Computed values

crystal; space group; method; G0W0 Fermi surface complexity factor for holes; single-shot GW effective mass of holes in the lightest direction [m₀]; G0W0 hole effective mass along the heaviest direction [m₀]; assured hole complexity factor (G0W0); assured G0W0 hole DOS effective mass [m₀]
Ge2O3; No. 167; G0W0@r2SCAN; 1.3; 0.24; 0.88; 1.3; 0.55